Calculated properties

Q: What does r2SCAN meta-GGA give for orthorhombic Na3LuC3O9 [Ama2]?
A: The 5d-projected electron count per Lu site in the occupied bands is 1.2, the centroid of the occupied Lu 5d PDOS (E_VBM = 0) is -3.89 eV, the 4f-projected electron count per Lu site in the occupied bands is 14, the centroid of the occupied Lu 4f PDOS (E_VBM = 0) is -2.35 eV, the 2p-projected electron count per C site in the occupied bands is 1.4 and the centroid of the occupied C 2p PDOS (E_VBM = 0) is -5.87 eV.